Zr3C2N (space group I4/mmm) / DFT (r2SCAN) / colour CIELAB (L*) 63 / colour CIELAB (a*) 0.00 / colour CIELAB (b*) -5 / colour CIELAB (C*) 5
Bi2RuO5 (space group P1, no. 1) / r2SCAN+rVV10 / density 8.93 g/cm³ / energy above competing phases 34 meV/atom / cohesive energy 4.52 eV/atom
Ti5C4N (space group Immm, no. 71) / DFT (r2SCAN) / bulk modulus 271 GPa
RbNaCo2Cl8 (space group P1, no. 1) / r2SCAN+U+rVV10 shifted to the HSE06 gap / refractive index at 589 nm (at 26° from b) 1.99 / refractive index at 589 nm (at 38° from a) 1.99 / refractive index at 589 nm (at 25° from c) 2.01
tin selenohypodiphosphate (Sn2P2Se6) (space group P21/c, no. 14), at the r2SCAN+rVV10 geometry / G0W0 and the Wannier-Mott model, for the lowest exciton, which may be dark or indirect (remark: estimated for the indirect exciton, with the direct one at 2.08 eV, and with the binding by the Wannier–Mott model) / theoretical optical gap 1.94 eV [observed: band gap 1.73 eV (single crystal)]
MgHf2Ir2 (space group P4/mbm, no. 127) / DFT (r2SCAN) / field gradient Vzz (Mg) 2.97 ×10²¹ V/m² / field gradient's asymmetry (Mg) 0.00 / quadrupole coupling size (Mg) 14.3 MHz / highest NQR line (Mg) 4.29 MHz / field gradient's asymmetry (Hf) 0.32
CaNiGe (space group P21/c) / DFT (r2SCAN) / states at the Fermi level per eV per atom of its element (Ca 3d) 0.17 / states at the Fermi level per eV per atom of its element (Ni 3d) 0.30 / states at the Fermi level per eV per atom of its element (Ge 4s) 0.023 / states at the Fermi level per eV per atom of its element (Ge 4p) 0.28
NiCu3 (space group Cmmm, no. 65) / DFT (r2SCAN) / permittivity at 633 nm (ε1) -13 / permittivity at 633 nm (ε2) 18
Ba2Pd6GaBi (space group C2/m, no. 12) / DFT (r2SCAN) / absorption of a small sphere in water (400 to 700 nm) 20 μm²/μm³ / absorption of a small sphere in water (700 to 1350 nm) 6.2 μm²/μm³
KLiSrCl4 (space group P21/m) / r2SCAN+rVV10 / volume 26.0 Å³/atom
Mo4Ru (space group C2/m, no. 12) / DFT (r2SCAN) / magnetic moment 0.00 μB/atom
Sc8Zr2ZnHg (space group I4/mmm, no. 139) / hybrid DFT (HSE06) / formation energy -0.12 eV/atom
orthorhombic stannous fluoride / DFT (r2SCAN) / theoretical least direct gap with spin-orbit coupling 4.18 eV
Y2CrN (space group C2/m, no. 12) / hybrid DFT (HSE06) / theoretical band gap 0.00 eV
C5H4ClNO (space group Fdd2, no. 43) / r2SCAN+rVV10 / energy above hull 316 meV/atom / cohesive energy 4.95 eV/atom / density 1.65 g/cm³
YAgS2 (space group Pnma, no. 62) / r2SCAN + SOC / valence spin splitting 0.00 meV / valence spin splitting coefficient α 0.00 eV Å / conduction spin splitting 0.00 meV / conduction spin splitting coefficient α 0.00 eV Å
BaRhIrSi2 (space group I-4m2, no. 119) / DFT (r2SCAN) / field gradient Vzz (Ba) -12.4 ×10²¹ V/m² / field gradient's asymmetry (Ba) 0.00 / quadrupole coupling size (Ba) 70.5 MHz / highest NQR line (Ba) 35.3 MHz / field gradient's asymmetry (Rh) 0.00
Na2FeH4 (space group Fmmm, no. 69), 120° spin spiral / DFT (r2SCAN) / density of states within about 0.4 eV of the Fermi level 0.142 states/eV per atom / largest spin moment on one atom 1.263 μB
P4/nmm TmOI(001)/Fm-3m KF(100) stack / r2SCAN+rVV10 / work of separation 0.200 J/m² / shortest distance across 3.78 Å / interface dipole 0.105 eV
Mg3ZnGe2O8 (space group P-3m1, no. 164) / HSE06+BSE / binding energy of the lowest direct exciton 0.613 eV / refractive index at 589 nm with excitons 1.821
a-Si0.46Al0.38Sc0.16O1.19N0.36 / DFT (r2SCAN) (remark: a learned potential made the glass) / formation energy -2.640 eV/atom
a-Te60Si18Ga16As6 / r2SCAN with HSE06's shift (remark: a learned potential made the glass) / refractive index at 1550 nm 3.292
ScZr3Ru4 (space group R-3m, no. 166) / DFT (r2SCAN) / electrons per atom (filled shells, Sc 3d) 1.8 / band centre from the Fermi level (filled shells, Sc 3d) -2.18 eV / electrons per atom (filled shells, Zr 4d) 2.9 / band centre from the Fermi level (filled shells, Zr 4d) -2.62 eV / electrons per atom (filled shells, Ru 4d) 7.4 / band centre from the Fermi level (filled shells, Ru 4d) -2.35 eV
SrGaSn (space group P63/mmc, no. 194), (0001) surface plane, half a layer of Sr termination above Sn / DFT (r2SCAN) / outer atoms move out from slab middle (Sr) -0.37 Å